{"compound": "Zr₃NiAu₂Zn₃", "space_group": "P6̄2m", "method": "DFT (r2SCAN)", "energy above hull [meV/atom]": 32, "cohesive energy [eV/atom]": 4.14, "states at Fermi level [per eV per atom]": 0.79, "unenhanced Sommerfeld coefficient [mJ/(mol K²)]": 16.65, "density [g/cm³]": 9.82, "formation energy with spin-orbit coupling [eV/atom]": -0.503}